| crystal | case | expt. | theory | lattice constant a [Å] | lattice constant c [Å] | density [g/cm³] | mean distance to the nearest neighbour [Å] | shortest distance from La to its first shell of neighbours [Å] | longest distance from La to its first shell of neighbours [Å] |
|---|---|---|---|---|---|---|---|---|---|
| hexagonal La2O2S | +2.4% (0001) biaxial strain | La2O2S (A-type rare earth oxide, P-3m1): a = 4.051, c = 6.943 Å; unstrained La2O2S (P-3m1): density = 5.87 g/cm³ (293 K) | r²SCAN | 4.152 | 6.813 | 5.582 | 2.504 | 2.363 | 2.476 |